Crystal, Symmetry, Functional, Average hole effective mass [m₀]
tetragonal AgAl₃As₂Te₂, P-4m2, "r2SCAN+rVV10, without spin-orbit coupling, averaged at 300 K, over all directions", 0.71